[r2SCAN] Ir2MoO6 [P4_2/mnm, #136], (110) slab: work function φ = 5.35 eV
[rMS-RPBEl] Co2ScTi [P4/mmm, #123], (110) slab, slab thickness = 6.3 Å (remark: doubtful): work function φ = 3.93 eV
[r2SCAN] AuNa4Tl [Fmmm, #69], (010) slab, a half layer of Na termination above Na2Tl2: work function φ = 2.59 eV
[r2SCAN] A-site-ordered perovskite YCu3Mn4O12 [Im-3], (100) surface, ending in YCu3O4 over 2 O: work function φ = 4.03 eV
[r2SCAN] GeNdTi [P4/nmm, #129], (001) slab: work function φ = 2.62 eV
[HSE06] SrCaNiZn [R3m], (11-20) surface, 4.2 Å film: work function φ = 2.63 eV
[r2SCAN] MgOZr3 [Pm-3m, #221], (221) slab: work function φ = 3.70 eV
[r2SCAN] Y3Ni11 [Fm-3m], (110) surface: work function φ = 3.34 eV
[r2SCAN] PtRu5 [P-62m, #189], (10-10) slab, RuPt termination above 2 Ru: work function φ = 4.70 eV
[r2SCAN] Co2In4SnZr4 [P2/m, #10], (001) slab, a half layer of Sn termination above ZrIn: work function φ = 4.27 eV
[r2SCAN] Ca3O8Sc4 [C2/m, #12], (312) slab: work function φ = 2.82 eV
[r2SCAN] OSc6Zr2 [P-3m1, #164], (0001) slab: work function φ = 3.72 eV